{"compound": "Os2AlInO8", "space_group": "P-1", "method": "r2SCAN", "calculated VBM–CBM gap [eV]": 0.0}
{"compound": "Na2LiPSe4", "space_group": "I-4, No. 82", "method": "CAM-B3LYP", "calculated VBM–CBM gap [eV]": 5.3}
{"compound": "YAG (Y3Al5O12)", "space_group": "Ia-3d", "method": "G0W0 with spin-orbit coupling", "calculated VBM–CBM gap [eV]": 7.4, "measured": "band gap = 6.6 eV (garnet)"}
{"compound": "MgBeCd4Se2Te4", "space_group": "C2, No. 5", "method": "evGW@r2SCAN", "calculated VBM–CBM gap [eV]": 2.3}